orthorhombic SnPbO3 (#38) / MACE-MPA-0 (machine-learned potential) / unit cell volume: 143.4 Å³ / number of atoms in the cell: 10
rhombohedral LiBS2 (#160) / SevenNet-l3i5 (machine-learned potential) / unit cell volume (hexagonal axes, Z = 3): 178.9 Å³